r²SCAN+rVV10 run on C₅H₁₆CdCl₂O₉P₂ in P-1 finished: C44 = 6.7 GPa, C55 = 6.1 GPa, C66 = 11.3 GPa, C14 = -0.4 GPa, C15 = -0.6 GPa, C16 = 2.5 GPa
r²SCAN+D3(BJ) run on ordered Hf₀.₅Ti₀.₅Te₂ in C2/m finished: mean atomic volume = 28.9 Å³ per atom